Simulation summary

We ran PBEsol on Heusler InNi2Mg and found that its density of states within about 0.2 eV of the Fermi energy is 0.597 states/eV per atom, its mean magnitude of the group velocity on the Fermi surface is 5.698 10⁵ m/s, its isotropically averaged Drude plasma energy is 6.633 eV and its orientationally averaged ρλ figure of merit is 7.470 10⁻¹⁶ Ω m².
When CoV5Si2 [P-4m2, No. 115] (uniaxially strained by +2.4% along [110]) is calculated with LDA, the density of states within about 0.2 eV of the Fermi energy is 0.782 states/eV per atom.
We ran PBEsol on Ga2Sb [P6_3/mmc, No. 194] (uniaxially strained by -1.2% along [0001]) (remark: doubtful) and found that its density of states within about 0.2 eV of the Fermi energy is 0.418 states/eV per atom and its strain energy per atom is 0.557 meV/atom.
We ran r2SCAN+rVV10 on AlFeMnW [F-43m, No. 216] ((001)-plane biaxial strain: +1%) and found that its density of states within about 0.2 eV of the Fermi energy is 0.144 states/eV per atom, its strain energy per atom is 4.032 meV/atom and its mean in-plane stress σ∥ (positive = tensile) is 5.227 GPa.
We ran LDA on WHfSe4 [P2/m, No. 10] and found that its density of states within about 0.2 eV of the Fermi energy is 0.537 states/eV per atom.
We ran mBEEF on Co3Nb3Ge2Si [P-62m, No. 189] (constrained to the Nb3Ru3Ge2Si lattice) and found that its density of states within about 0.2 eV of the Fermi energy is 0.723 states/eV per atom, its near-EF spin polarization is 9.51 % and its highest spin moment of any atom is 1.503 μB.
We ran vdW-DF-C09 on WNi7 [I4/mmm] (on the lattice of WPd7) and found that its density of states within about 0.2 eV of the Fermi energy is 1.370 states/eV per atom, its near-EF spin polarization is -44.28 % and its highest spin moment of any atom is 0.668 μB.
When SnSTe [P6_3mc, No. 186] (+2% strain along [1-100], no Poisson relaxation) is calculated with rVV10, the density of states within about 0.2 eV of the Fermi energy is 0.398 states/eV per atom, the strain energy per atom is 1.841 meV/atom and the uniaxial tensile stress (negative in compression) is 1.130 GPa.
When Zr4Zn3Al [P4/mmm] is calculated with optPBE-vdW, the density of states within about 0.2 eV of the Fermi energy is 0.701 states/eV per atom.
We ran PBEsol on a (001)-oriented NiYGeSi surface [Cmcm, No. 63] (slab thickness = 6.0 Å) and found that its density of states within about 0.2 eV of the Fermi energy is 0.801 states/eV per atom.
When AlSrBaGe [Amm2, No. 38] is calculated with LDA, the density of states within about 0.2 eV of the Fermi energy is 0.685 states/eV per atom and the mean magnitude of the group velocity on the Fermi surface is 2.391 10⁵ m/s.
We ran WC on ZnRu2V [P4/mmm, No. 123] (P = 4 GPa) and found that its density of states within about 0.2 eV of the Fermi energy is 0.680 states/eV per atom and its mean magnitude of the group velocity on the Fermi surface is 3.523 10⁵ m/s.
We ran LDA on InCuPd2 [P4/mmm, No. 123] and found that its density of states within about 0.2 eV of the Fermi energy is 0.217 states/eV per atom and its mean magnitude of the group velocity on the Fermi surface is 6.679 10⁵ m/s.
When Ga2Al2Se3Te3 [P2/m, No. 10] is calculated with r2SCAN+D3(BJ), the density of states within about 0.2 eV of the Fermi energy is 0.241 states/eV per atom.
When a film with its surfaces parallel to the (100) planes of AlMoSb (roughly 9 Å in thickness, outermost Al sites occupied by Tl) is calculated with r2SCAN, the density of states within about 0.2 eV of the Fermi energy is 0.641 states/eV per atom.
We ran HSE06 on Zr3AlN [Cmcm] and found that its density of states within about 0.2 eV of the Fermi energy is 0.387 states/eV per atom.
When a (10-10)-oriented Pd3Ti3Ge2Si surface [P-62m, No. 189] (slab thickness = 17.0 Å) is calculated with r2SCAN+D3(BJ)+SOC, the density of states within about 0.2 eV of the Fermi energy is 0.677 states/eV per atom.
We ran r2SCAN on Rh3Sc2Ca [P4/mmm, No. 123] (constrained to the CaSc2Pt3 lattice) and found that its density of states within about 0.2 eV of the Fermi energy is 0.378 states/eV per atom.
We ran HSE03 on Ni2CuTi5 [Imm2] and found that its density of states within about 0.2 eV of the Fermi energy is 0.990 states/eV per atom.
When PdCd3 [I4/mmm, No. 139] is calculated with PBEsol, the density of states within about 0.2 eV of the Fermi energy is 0.306 states/eV per atom, the mean magnitude of the group velocity on the Fermi surface is 10.12 10⁵ m/s, the isotropically averaged Drude plasma energy is 7.431 eV, the ab-plane unscreened plasma frequency is 7.896 eV, the c-axis unscreened plasma energy is 6.401 eV and the orientationally averaged ρλ figure of merit is 10.16 10⁻¹⁶ Ω m².
When Pb3C2Ge [Imm2, No. 44] is calculated with LAK, the density of states within about 0.2 eV of the Fermi energy is 0.156 states/eV per atom.
We ran SCAN on ordered YSb0.2As0.8 [Immm, No. 71] and found that its density of states within about 0.2 eV of the Fermi energy is 0.093 states/eV per atom.
When Ir4MnCe2As3 [P-4m2, No. 115] is calculated with PBEsol+SOC (remark: not the ground state), the density of states within about 0.2 eV of the Fermi energy is 0.949 states/eV per atom, the highest spin moment of any atom is 2.571 μB and the highest atom-resolved orbital moment mL in absolute value is 0.074 μB.
When Rh4AlHf5 [P4/mmm, No. 123] (P = 6 GPa) is calculated with BEEF-vdW, the density of states within about 0.2 eV of the Fermi energy is 0.785 states/eV per atom.